Formula; Symmetry; Case; Theory; Calculated band gap [eV]
Mg0.5Zn0.5Se; P63mc; statistically disordered mixed crystal; HSE06; 3.0